{"compound": "PdNiGe", "space_group": "P6_3/mmc", "method": "SevenNet-l3i5 (machine-learned potential)", "unit cell volume [Å³]": 81.77, "number of formula units Z": 2, "volume per atom [Å³]": 13.63}